FeSi (space group C2/m, No. 12) / PET-OMat-S (machine-learned potential) / conventional cell volume 194.1 Å³ / number of formula units Z 8
Zr₃N₂S (space group P6₃/mmc, No. 194) / PBEsol / unit-cell volume (Z = 2) 161.5 Å³ / volume per atom 13.46 Å³
In₂PAs (space group P4̄m2, No. 115) / LAK / conventional cell volume 113.0 Å³ / number of atoms in the cell 4 / volume per atom 28.25 Å³
C15 ScIr₂ (space group Fd3̄m, No. 227) / PBEsol / cell volume V (Z = 8) 392.9 Å³
Al5YN6 (space group P4/mmm) / PET-OMAD-S (machine-learned potential) / volume of the conventional unit cell 115.4 Å³ / number of formula units Z 1
Ba₃TiS₅ (space group I4/mcm, No. 140) / r2SCAN+rVV10 / volume of the conventional unit cell (36 atoms) 983.5 Å³
Mg₃Cu₄In (space group I4/mmm, No. 139) / r2SCAN / cell volume V (16 atoms) 246.1 Å³
Hf₃Fe₄Ga (space group R3̄m, No. 166) / r2SCAN+rVV10 / cell volume (hexagonal axes, Z = 3) 338.2 Å³ / volume per atom 14.09 Å³
TiAl₂ (space group P3̄m1, No. 164) / EAM (force field) / volume of the unit cell (3 atoms) 51.85 Å³ / volume per atom 17.28 Å³
PbSnSe₂ (space group R3m, No. 160) / revPBE0 / unit cell volume (hexagonal axes) 371.0 Å³ / number of atoms in the cell 12
Zr₂Ni (space group I4/mcm, No. 140) / SevenNet-l3i5 (machine-learned potential) / cell volume (Z = 4) 222.4 Å³
VHfSi₂ (space group P2₁/m, No. 11) / PBEsol / unit cell volume 119.0 Å³ / number of atoms in the cell 8
cubic YHO (space group F4̄3m, No. 216) / r2SCAN+D4 / unit cell volume 145.8 Å³ / number of formula units Z 4
CrHg₃ (space group I4/mmm, No. 139) / PBEsol (remark: not the ground state) / unit-cell volume (Z = 2) 161.2 Å³
CdAlAsSe (space group R3m, No. 160) / r2SCAN / cell volume (hexagonal axes, Z = 3) 304.9 Å³ / volume per atom 25.40 Å³
BiSbTeSe₂ (space group R3m, No. 160) / PET-OMat-S+D3(BJ) (machine-learned potential) / cell volume (hexagonal axes) 436.7 Å³ / number of formula units Z 3 / volume per atom 29.11 Å³
Na₂HgO₂ (space group I4/mmm, No. 139) / r2SCAN / cell volume V (10 atoms) 151.7 Å³ / volume per atom 15.17 Å³
NaSbSeTe (space group Pmn2₁, No. 31) / LDA (remark: doubtful) / conventional cell volume 222.7 Å³ / number of atoms in the cell 8
Sr₄SnTe₅ (space group I4/mmm, No. 139) / PBEsol / volume of the unit cell 703.2 Å³ / number of formula units Z 2
HfZrMoGe₂ (space group Cmmm, No. 65) / PBEsol / volume of the unit cell (Z = 4) 345.3 Å³ / volume per atom 17.27 Å³
AlB₃N₄ (space group Cm, No. 8) / PET-OMAD-S (machine-learned potential) / cell volume V (16 atoms) 112.2 Å³
CrB (space group Pnma, No. 62) / r2SCAN / unit cell volume 67.44 Å³ / number of formula units Z 4 / volume per atom 8.430 Å³
ReMo₂O₉ (space group P3̄m1, No. 164) / MACE-MPA-0 (machine-learned potential) / conventional cell volume (Z = 1) 168.6 Å³ / volume per atom 14.05 Å³
Sc₂Ag₂Sn (space group P4/mbm, No. 127) / PET-OMat-S (machine-learned potential) / unit cell volume (10 atoms) 210.0 Å³ / volume per atom 21.00 Å³
Cs₂AgTaSe₄ (space group Imm2, No. 44) / r2SCAN+rVV10 / cell volume (16 atoms) 548.6 Å³
CrSi (space group P2₁3, No. 198) / r2SCAN / cell volume V (8 atoms) 94.67 Å³
Mg₂Au₃Hg₄ (space group C2/m, No. 12) / PBEsol / unit cell volume 345.3 Å³ / number of formula units Z 2
Sn₂Ge₅Te₇ (space group R3̄m, No. 166) / PBEsol / cell volume (hexagonal axes) 1142 Å³ / number of formula units Z 3
Mo₃Cr (space group P4/nmm, No. 129) / r2SCAN / cell volume V (8 atoms) 120.6 Å³
Bi₅Se₈ (space group F4̄3m, No. 216) / r2SCAN+rVV10 / unit cell volume (52 atoms) 1715 Å³
BaLiAgGeSe4 (space group I-4) / r2SCAN+D3(BJ)-ATM / unit cell volume (Z = 2) 413.5 Å³ / volume per atom 25.85 Å³
Ga8PAs7 (space group Pm) / GFN1-xTB (tight binding) / unit cell volume 381.6 Å³ / number of formula units Z 1 / volume per atom 23.85 Å³